Simulation summary

CrRaO<sub>4</sub> in No. 88; r2SCAN; unit cell volume: 397.4 Å³; number of atoms in the cell: 24
WNa<sub>4</sub>O<sub>5</sub> in No. 2; PBE; unit cell volume: 247.8 Å³; number of formula units Z: 2
PbCdAg<sub>2</sub>Se<sub>2</sub>Te<sub>2</sub> in No. 42; HSE06; conventional cell volume (32 atoms): 1019 Å³
Hf<sub>3</sub>B<sub>2</sub>N in No. 164; HSE06; unit-cell volume (Z = 1): 78.80 Å³; volume per atom: 13.13 Å³